Calculated properties

HfSi [#65] by PBEsol -> unit-cell volume (Z = 2) 68.54 Å³, volume per atom 17.14 Å³
O5RhV2 [#15] by r2SCAN+U -> unit-cell volume 331.5 Å³, number of formula units Z 4
HfN3Nb2 [#12] by r2SCAN -> unit-cell volume 267.2 Å³, number of formula units Z 4, volume per atom 11.13 Å³
Cd4Te5Zn [#160] by HSE06+D3 -> unit-cell volume (hexagonal axes) 967.8 Å³, number of formula units Z 3